DFT results

With r2SCAN+rVV10, we obtain for TlSeS2 (P1) a cell volume V of 224.6 Å³, a number of atoms in the cell of 8 and a volume per atom of 28.07 Å³.

With r2SCAN+D3(BJ), we obtain for HfZr2TiS8 (P2) a cell volume V of 260.0 Å³, a number of formula units Z of 1 and a volume per atom of 21.66 Å³.

With DFT (r2SCAN), we obtain for platinum phosphide (Pt<sub>3</sub>P<sub>2</sub>) (P-4m2, No. 115) a conventional cell volume of 78.34 Å³ and a number of formula units Z of 1.

Calculations on titanium germanide (Ti<sub>5</sub>Ge<sub>3</sub>) (P6<sub>3</sub>/mcm, No. 193) with BEEF-vdW yield a unit cell volume of 259.7 Å³ and a number of formula units Z of 2.

Calculations on SiSb (P6<sub>3</sub>/mmc, No. 194) with DFT (PBEsol) yield a volume of the conventional unit cell (4 atoms) of 104.8 Å³.

With DFT (r2SCAN), we obtain for lanthanum gallium nitride (La<sub>7</sub>Ga<sub>3</sub>N<sub>2</sub>) (Cmmm, No. 65) a volume of the unit cell (Z = 2) of 628.8 Å³.

With DFT (r2SCAN), we obtain for Ti4CoPd (P4/mmm) a unit cell volume (6 atoms) of 90.96 Å³ and a volume per atom of 15.16 Å³.

With B3LYP, we obtain for wurtzite ZnO (P63mc) a unit cell volume of 49.04 Å³, a number of formula units Z of 2 and a volume per atom of 12.26 Å³.